Simulation summary

r2SCAN with HSE06 band edges gives a Se vacancy in calcium selenogallate in Fddd (Wyckoff site 32h, x = 0.0, y = 0.25, z = 0.66, growth conditions giving the lowest defect formation energy) (remark: further charges may be stable) a formation energy for E_F in the middle of the band gap of 2.10 eV.
r2SCAN with HSE06 band edges predicts that Mg at the Cu position in Cu2B2SeS3 in C2 (at the chemical potential limit most favorable to the defect) has a formation energy for E_F in the middle of the band gap of 1.75 eV.
r2SCAN with HSE06 band edges predicts that Ba vacancy in Ba2ZrTiO6 in Fm-3m (in the growth that favours it most) has a formation energy for E_F in the middle of the band gap of 1.24 eV.
r2SCAN with HSE06 band edges gives P at the As position in lanthanum diarsenide in Cc (under growth conditions most conducive to the defect, on the 4a site at (0.32, 0.37, 0.97)) a formation energy for E_F in the middle of the band gap of 0.09 eV.
r2SCAN+rVV10 with HSE06 band edges gives Re at the Mo position in WMoS4 in P-6m2 (at the chemical potential limit most favorable to the defect) a formation energy for E_F in the middle of the band gap of 0.79 eV.
r2SCAN with HSE06 band edges predicts that Se on As's site in MgAs4 in P41212 (site 8b at 0.02 0.9 0.13, in the growth that favours it most) has a formation energy for E_F in the middle of the band gap of 1.37 eV.
r2SCAN+rVV10 with HSE06 band edges gives a Ba vacancy in CaAl2Si2-type BaMg2As2 (at the chemical potential limit most favorable to the defect) (remark: further charges may be stable) a formation energy for E_F in the middle of the band gap of 1.27 eV.
r2SCAN with HSE06 band edges gives Li in an interstitial position in cubic silver(I) oxide (chemical potentials set by the host's decomposition products) a formation energy for E_F in the middle of the band gap of 1.46 eV.
r2SCAN+rVV10 with HSE06 band edges predicts that a Se antisite on the Zn site in Zn2SnSe4 in I-4 (2c site (0, 0.5, 0.25), most favorable growth conditions for this defect) has a formation energy for E_F in the middle of the band gap of 1.55 eV.
r2SCAN+rVV10 with HSE06 band edges predicts that Nd on Cd's site in Cd2SeS in P-4m2 (in the growth that favours it most) has a formation energy for E_F in the middle of the band gap of 0.69 eV.
r2SCAN with HSE06 band edges predicts that Mg at the Cu position in BaCu4S3 in Cmcm (at (0, 0.5, 0.13), Wyckoff 8f, defect E_form minimized over allowed chemical potentials) (remark: The perfect crystal gains by a distortion that a defect or a carrier set off in another calculation, so it is probably unstable at 0 K, and these numbers are for the undistorted form) has a formation energy for E_F in the middle of the band gap of 0.71 eV.
r2SCAN with HSE06 band edges predicts that Al at the Mg position in BiMgVO5 in P2_1/c (at the chemical potential limit most favorable to the defect) (remark: further charges may be stable) has a formation energy for E_F in the middle of the band gap of -0.18 eV.
r2SCAN with HSE06 band edges predicts that F at the S position in SrCu2GeS4 in P3_221 (6c site (0.04, 0.53, 0.95), most favorable growth conditions for this defect) has a formation energy for E_F in the middle of the band gap of 1.83 eV.
r2SCAN with HSE06 band edges predicts that Er at the In position in indium gallium zinc oxide in R3m (at the chemical potential limit most favorable to the defect) (remark: further charges may be stable) has a formation energy for E_F in the middle of the band gap of 0.40 eV.
r2SCAN with HSE06 band edges predicts that N at the S position in Cu4Zr7S16 in R3m (under growth conditions most conducive to the defect, on the 3a site at (0, 0, 0.43)) has a formation energy for E_F in the middle of the band gap of 1.21 eV.
r2SCAN with HSE06 band edges predicts that Co at the Cu position in silver copper sulfide in Pnma (at the chemical potential limit most favorable to the defect) has a formation energy for E_F in the middle of the band gap of 1.18 eV.
r2SCAN with HSE06 band edges predicts that H in an interstitial position in indium niobate in P2/c (at the chemical potential limit most favorable to the defect) (remark: further charges may be stable) has a formation energy for E_F in the middle of the band gap of -0.06 eV.
r2SCAN+rVV10 with HSE06 band edges gives N on O's site in Rb2(C6HO4Cl2)2(C6H2O4Cl2)·6H2O in P-1 (site 2i at 0.11 0.37 0.54, in equilibrium with the phases into which the crystal would decompose) (remark: further charges may be stable) a formation energy for E_F in the middle of the band gap of 1.36 eV.
r2SCAN+rVV10 with HSE06 band edges gives Nb at the W position in WMoTe2Se2 in P-6m2 (at the chemical potential limit most favorable to the defect) a formation energy for E_F in the middle of the band gap of -0.54 eV.
r2SCAN with HSE06 band edges gives C at the P position in Ba2MgGa2P4 in C2/m (4i, frac. coords. 0.21 0 0.18, growth conditions minimizing the defect's E_form) a formation energy for E_F in the middle of the band gap of 2.23 eV.
r2SCAN+rVV10 with HSE06 band edges predicts that Li on Cd's site in Cd3ZnTe4 in P-43m (in the growth that favours it most) has a formation energy for E_F in the middle of the band gap of 0.11 eV.
r2SCAN+rVV10 with HSE06 band edges gives a Zr vacancy in ZrGeTe4 in Cmc2_1 (at the chemical potential limit most favorable to the defect) a formation energy for E_F in the middle of the band gap of 1.15 eV.
r2SCAN+rVV10 with HSE06 band edges gives interstitial Bi in Bi4In2S9 in P-3c1 (at the chemical potential limit most favorable to the defect) (remark: further charges may be stable) a formation energy for E_F in the middle of the band gap of -0.21 eV.
r2SCAN with HSE06 band edges predicts that interstitial O in MoO3 in Pna21 (in the growth that favours it most) has a formation energy for E_F in the middle of the band gap of 2.57 eV.
r2SCAN with HSE06 band edges gives interstitial Be in Be4Te3Se in P-4m2 (at the chemical potential limit most favorable to the defect) (remark: further charges may be stable) a formation energy for E_F in the middle of the band gap of 3.52 eV.
r2SCAN+rVV10 with HSE06 band edges gives a Zn antisite on the Te site in Zn3BeTe4 in I-42m (at the chemical potential limit most favorable to the defect) a formation energy for E_F in the middle of the band gap of 3.03 eV.
r2SCAN+rVV10 with HSE06 band edges predicts that Zr at the Sm position in NaSmSe2 in R-3m (at the chemical potential limit most favorable to the defect) (remark: further charges may be stable) has a formation energy for E_F in the middle of the band gap of -0.39 eV.
r2SCAN+rVV10 with HSE06 band edges gives a K antisite on the Dy site in KDyS2 in R-3m (at the chemical potential limit most favorable to the defect) (remark: further charges may be stable) a formation energy for E_F in the middle of the band gap of 0.79 eV.
r2SCAN with HSE06 band edges predicts that F at the O position in monoclinic yttria in C2/m (4i, frac. coords. 0.03 0 0.66, growth conditions minimizing the defect's E_form) has a formation energy for E_F in the middle of the band gap of -1.34 eV.
r2SCAN with HSE06 band edges gives a Bi vacancy in Bi3SbO7 in P-1 (2i, frac. coords. 0.26 0.54 0.37, growth conditions minimizing the defect's E_form) a formation energy for E_F in the middle of the band gap of 1.28 eV.
r2SCAN with HSE06 band edges predicts that Si at the Al position in Ba6Sc2Al4O15 in P2/c (Wyckoff position 4g (0.22, 0.26, 0.77), chemical potential limit giving the lowest defect formation energy) has a formation energy for E_F in the middle of the band gap of -0.74 eV.
r2SCAN+rVV10 with HSE06 band edges gives Fe on Nb's site in Rb2AgNbS4 in Fddd (in the growth that favours it most) a formation energy for E_F in the middle of the band gap of 1.11 eV.